First-principles data

In the lab, MoSe2 (P63/mmc) shows a static permittivity of 20 (in the basal plane). 2H-MoSe2 [P63/mmc] was studied in r2SCAN+D4, where its low-frequency dielectric constant equals 13.
Bi2Te2O5(TeO3)2 [P21/c] was studied in r2SCAN meta-GGA, where its low-frequency dielectric constant equals 27.
In the lab, Hf0.5Zr0.5O2 (alloy, mixed orthorhombic/tetragonal) shows a static permittivity of 61 (298 K, 10 nm ALD film, oxygen-deficient (0.1 s ozone dose), 1 kHz, zero bias, small-signal capacitance). ZrHfO₄ [P1̄] was studied in r2SCAN meta-GGA, where its low-frequency dielectric constant equals 19.
Mn₃ZnO₁₀ [P1] was studied in r2SCAN+U+rVV10 and HSE06, where its low-frequency dielectric constant equals 9.
SnSbO₂Cl [Cmcm] was studied in GGA-PBEsol, where its low-frequency dielectric constant equals 44.
chalcopyrite ZnSiAs₂ was studied in r2SCAN meta-GGA, where its low-frequency dielectric constant equals 13.
Y6MoO12 [R-3] was studied in r2SCAN meta-GGA, where its low-frequency dielectric constant equals 28.
V₂PtBaO₈ [C2/m] was studied in r2SCAN meta-GGA, where its low-frequency dielectric constant equals 11.
In experiments on Sr(Y0.5Ta0.5)O3 (alloy, perovskite), the static permittivity is 28 (ceramic, microwave frequency). double perovskite TaYSr₂O₆ was studied in HSE06 hybrid DFT, where its low-frequency dielectric constant equals 27.
NaAl2S3I [Cm] (-0.75% biaxial strain in the (001) plane) was studied in r2SCAN meta-GGA, where its low-frequency dielectric constant equals 7.
Within GGA-PBEsol, ZrSiC₂ [P3m1] (remark: doubtful) is found to have a low-frequency dielectric constant of 23.
NbTa₉O₂₅ [I4̄] was studied in r2SCAN meta-GGA, where its low-frequency dielectric constant equals 35.